DFT results

Within DFT (r2SCAN), rhombohedral HfNa12O6 in R-3 is found to have a net magnetic moment of 0.00 μB per formula unit.

Within r²SCAN+rVV10, orthorhombic Sn4Mg4Ca3 in Immm is found to have a net magnetic moment of 0.00 μB per formula unit.

Within SCAN, cubic In4V in Im-3m (remark: another spin order may be lower) is found to have a net magnetic moment of 0.98 μB per formula unit.

Within DFT (r2SCAN), monoclinic Sc6N5H in C2/m is found to have a net magnetic moment of 0.00 μB per formula unit.

Within r²SCAN+rVV10, trigonal Zn2NiAs2Br2 in P-3m1 (remark: the magnetic order is undecided) is found to have a net magnetic moment of 0.00 μB per formula unit.

orthorhombic In3Sr7O2 in Cmmm was studied in DFT (r2SCAN) (remark: the magnetic order is undecided), where its net magnetic moment equals 0.29 μB per formula unit.

Within DFT (r2SCAN), tetragonal PaTlF6 in P42/m is found to have a net magnetic moment of 0.00 μB per formula unit.

CrAuAg in Cmcm was studied in DFT (PBE), where its net magnetic moment equals 0.00 μB per formula unit.

AgTaF6 in Fm-3m was studied in DFT (r2SCAN), where its net magnetic moment equals 0.00 μB per formula unit.

trigonal Ni2Co3Fe in P3m1 was studied in DFT (PBEsol) (remark: another spin order may be lower), where its net magnetic moment equals 8.44 μB per formula unit.

Gd2Cu5Zn2 in R-3m was studied in PBE+U (remark: another spin order may be lower), where its net magnetic moment equals 15.02 μB per formula unit.

Within DFT (r2SCAN), hexagonal AlNiCe in P-62m is found to have a net magnetic moment of 0.00 μB per formula unit.

Within DFT (PBEsol), tetragonal Pd2CoFe3 in P4/mmm (remark: another spin order may be lower) is found to have a net magnetic moment of 10.83 μB per formula unit.

BaCuMnS3 in P21/m was studied in hybrid DFT (HSE06) (remark: another spin order may be lower), where its net magnetic moment equals 4.00 μB per formula unit.

rhombohedral RhPt3NaCs2Te6 in R-3m was studied in r²SCAN+rVV10, where its net magnetic moment equals 0.00 μB per formula unit.

orthorhombic BeBiO2Cl in C2221 was studied in r²SCAN+rVV10, where its net magnetic moment equals 0.00 μB per formula unit.